crystal, space group, system, functional, remark, net magnetization [μB per atom]
Ca₃Mg, #63, -, r²SCAN, -, 0.00
Sn₁₁AsS₂₄, #148, -, r2SCAN+rVV10, the magnetic order is undecided, 0.03
Co₄Ga₃Ge, #123, "ε_[110] = +1%, uniaxial", r2SCAN+rVV10, -, 0.29
Sr₃Ag₈TiNb₃O₁₃, #129, -, r2SCAN+rVV10, -, 0.00
hexagonal gallium(II) sulfide, -, -, HSE06+D3, -, 0.00
Fe₄(PO₄)₃(OH)₃, #15, -, r2SCAN+U, -, 0.00
MgMnAu₂, #123, -, r²SCAN, -, 0.00
Ti2FeIr, Fm-3m, "(110) surface, 8.5 Å film", r²SCAN, doubtful, 0.15
CsLaIr₄Ge₂Si₂, #123, -, PBEsol, -, 0.00
CsMnC₃N₃, #225, -, OFR2, -, 0.12
Cr₄GaGeN₂, #187, -, r²SCAN, -, 0.00
CaPdIn₂, #63, -, r²SCAN, -, 0.00
In6SbO12, R-3, -, r²SCAN, -, 0.05
ScMgNi₁₀, #47, -, r²SCAN, -, 0.38
V₃PO₇, -, "film with its surfaces parallel to the (11-20) planes, film thickness ~8 Å, plane indexed on the ordered lattice, Mn replacing the outermost V atoms", PBEsol, -, 0.73
Sr2Mg3ZnP4, C2/m, -, LAK, -, 0.00
CuNi₂IrO₆, #146, -, r2SCAN+U, -, 0.00
RuInI₆, #5, -, r2SCAN+D3(BJ), -, 0.12
Fr₄O₅At, #79, -, r2SCAN+rVV10, -, 0.00
Mg₂Mn₃ScS₈, #12, -, r²SCAN, -, 0.28
V₄Cr₃Ir, #123, -, r²SCAN, -, 0.09
La₁₁CoNiSb₁₀Te, #1, -, r²SCAN, the magnetic order is undecided, 0.07
RhBe₂B, #62, -, r²SCAN, -, 0.00
Sc₃RhB₂, #57, -, PBEsol, -, 0.00